1. alpha-GdC$_{2}$: PBE+D3 unit cell volume (Z = 2) 84.84 Å³, volume per atom 14.14 Å³
2. Pd$_{3}$Sb$_{2}$ [Ibam]: r²SCAN unit-cell volume (20 atoms) 382.9 Å³
3. FeS [P63/mmc]: r2SCAN+rVV10 (remark: doubtful: a missing or small moment may come from starting with too little spin, or none) volume of the unit cell 48.60 Å³, number of formula units Z 2
4. VPdAu [I4mm]: PBEsol unit cell volume (Z = 2) 88.39 Å³, volume per atom 14.73 Å³
5. lithium copper tantalum telluride (Li2CuTaTe4) [P-42m]: r²SCAN volume of the unit cell (8 atoms) 260.1 Å³, volume per atom 32.51 Å³
6. VWPt2 intermetallic [Cmmm]: HISS+SOC volume of the conventional unit cell 115.2 Å³, number of atoms in the cell 8
7. Sr$_{2}$TiSnO$_{6}$ [P4/mmm]: PBE volume of the conventional unit cell 132.4 Å³, number of formula units Z 1
8. SrBi$_{2}$O$_{4}$ [C2/m]: r2SCANh cell volume V (28 atoms) 531.7 Å³, volume per atom 18.99 Å³
9. BeAl$_{2}$O$_{4}$ [R3m]: PBE0 unit cell volume (hexagonal axes, Z = 18) 1018 Å³
10. Hf$_{4}$V$_{2}$CN [P$\bar{3}$m1]: PBEsol cell volume V 121.9 Å³, number of atoms in the cell 8
11. TaNbC [Pnma]: r²SCAN cell volume V 334.6 Å³, number of atoms in the cell 24
12. B$_{7}$P$_{2}$As$_{3}$Sb$_{2}$ [R3m]: GFN1-xTB (tight binding) cell volume (hexagonal axes, Z = 3) 575.3 Å³
13. Sr2LaSbO6 [P21/c]: r²SCAN unit cell volume (Z = 2) 302.0 Å³, volume per atom 15.10 Å³
14. TaMoSe [P4/nmm]: r2SCAN+rVV10 unit cell volume 110.0 Å³, number of atoms in the cell 6, volume per atom 18.34 Å³
15. Ni$_{6}$In$_{2}$BiSb [P$\bar{6}$m2]: optPBE-vdW unit cell volume (10 atoms) 166.2 Å³
16. AgSnF$_{6}$ [P$\bar{1}$]: SevenNet-l3i5 (machine-learned potential) (remark: doubtful: it relaxed to a cell whose proportions differ from the given one's by over 8%) unit cell volume 131.0 Å³, number of formula units Z 1, volume per atom 16.37 Å³
17. NaGeH [P2$_{1}$/m]: MACE-MPA-0 (machine-learned potential) cell volume V 107.4 Å³, number of atoms in the cell 6
18. wurtzite BP [P6$_{3}$mc]: PBE cell volume V (4 atoms) 46.98 Å³
19. RbThS$_{2}$F [P2$_{1}$/m]: r2SCAN+rVV10 volume of the conventional unit cell (10 atoms) 284.6 Å³
20. SnO [Pca21]: LDA unit cell volume 140.0 Å³, number of atoms in the cell 8
21. CaSnTe$_{2}$ [R$\bar{3}$m]: HSE06 volume of the unit cell (hexagonal axes) 393.5 Å³, number of atoms in the cell 12
22. LaMn2Pt3 [Cmmm]: r²SCAN cell volume V 222.5 Å³, number of atoms in the cell 12
23. Ba$_{2}$SrWO$_{6}$ [C2/m]: r²SCAN unit cell volume (20 atoms) 316.8 Å³
24. Cu$_{4}$S [P$\bar{4}$2$_{1}$c]: SevenNet-l3i5 (machine-learned potential) (remark: doubtful) unit-cell volume 131.3 Å³, number of formula units Z 2